Simulation summary

Crystal  Symmetry  Case  Method  Remark  Binding energy of one added Cd atom [eV]
Mg4Te3S  Pmm2  interstitial Cd  r2SCAN+rVV10  with the framework broken  -1.99